r²SCAN gives PmBa2SbO6 (No. 225) a highest-frequency O NQR line of 1.09 MHz.
r²SCAN predicts that IrScRa2O6 (No. 225) has a highest-frequency O NQR line of 1.62 MHz.
r2SCAN+U predicts that PtNiBa2O6 (No. 225) has a highest-frequency O NQR line of 2.44 MHz.
r2SCAN+U predicts that K2LiVCl6 (Fm-3m) has a highest-frequency Cl NQR line of 9.71 MHz.